Simulation summary

* thallium barium copper oxide (Tl4BaCu3O6) [C2/m]: r²SCAN+U+rVV10 (remark: the magnetic order is undecided) total magnetic moment 0.00 μB per formula unit
* rubidium tungsten oxide (Rb3W2O8) [P-1]: r2SCAN total magnetic moment 0.00 μB per formula unit
* CsNaGe2O5 [P21/c]: HSE06 total magnetic moment 0.00 μB per formula unit
* intermetallic MnRu8Pt2Pd [Amm2]: PBEsol (remark: not the ground state) total magnetic moment 2.04 μB per formula unit
* CaFe2O4-type BaGd2O4: r2SCAN total magnetic moment 0.00 μB per formula unit
* Cu6I5Br [Cm]: r²SCAN+rVV10 total magnetic moment 0.00 μB per formula unit
* SrGe2Br6 [Pa-3]: HSE06 total magnetic moment 0.00 μB per formula unit
* zinc gold fluoride (ZnAuF5) [P-1]: r2SCAN total magnetic moment 0.00 μB per formula unit
* calcite-type iron(III) borate: LDA total magnetic moment 0.00 μB per formula unit
* Y-211 (Y-211): r²SCAN+U (remark: in its own antiferromagnetic order) total magnetic moment 0.00 μB per formula unit
* MnCrTe2I [Pnma]: r2SCAN total magnetic moment 8.0 μB per formula unit
* lithium silver zinc fluoride (LiAgZnF6) [P-31c]: r2SCAN total magnetic moment 0.00 μB per formula unit
* Cs2K2LiInSn3 [P1]: r2SCAN total magnetic moment 0.00 μB per formula unit
* manganese iridium telluride (Mn2IrTe) [P4/nmm]: r2SCAN total magnetic moment 0.00 μB per formula unit
* intermetallic MnFeCoNi5 [Amm2]: r²SCAN+rVV10 (remark: another spin order may be lower) total magnetic moment 11.67 μB per formula unit
* InAlS2 [Cc]: r²SCAN+rVV10 total magnetic moment 0.00 μB per formula unit
* calcium iron tantalum oxide (Ca2FeTaO6) [P21/c]: r²SCAN+U total magnetic moment 0.00 μB per formula unit
* vanadium ruthenium tantalum oxide (VRuTaO6) [P42nm]: r²SCAN+rVV10 (remark: another spin order may be lower) total magnetic moment 1.85 μB per formula unit
* MnPaGe2O8 [I-4m2]: r²SCAN+U total magnetic moment 4.00 μB per formula unit
* MnCoNi4 [Pmmm]: PBEsol+SOC total magnetic moment 5.78 μB per formula unit
* intermetallic YCo3 [R-3m]: PBEsol total magnetic moment 3.28 μB per formula unit
* intermetallic Ca2Au4Ga3 [Cmce]: r2SCAN total magnetic moment 0.00 μB per formula unit
* intermetallic V2Al [I4/mmm]: r2SCAN total magnetic moment 0.00 μB per formula unit
* BP3O6N2 [C2]: r²SCAN+rVV10 total magnetic moment 0.00 μB per formula unit
* SrBiFeNbO6 [R3]: TASK (remark: another spin order may be lower) total magnetic moment 4.0 μB per formula unit
* nepheline (NaAlSiO4) [P63]: r2SCAN total magnetic moment 0.00 μB per formula unit
* silver indium zirconium fluoride (AgInZrF8) [P-1]: HSE06 total magnetic moment 0.00 μB per formula unit
* SrCu2GeS4 [I-42m]: r2SCAN total magnetic moment 0.00 μB per formula unit
* Sc4SnCN2 [P3m1]: r2SCAN total magnetic moment 0.00 μB per formula unit
* Co2BO3F [R-3c]: HSE06 (remark: not the ground state) total magnetic moment 6.00 μB per formula unit
* actinium ruthenium oxide (Ac2RuO6) [P21/c]: r2SCAN (remark: the magnetic order is undecided) total magnetic moment 2.00 μB per formula unit
* copper sulfide (Cu6S5) [P-3m1]: r2SCAN total magnetic moment 1.24 μB per formula unit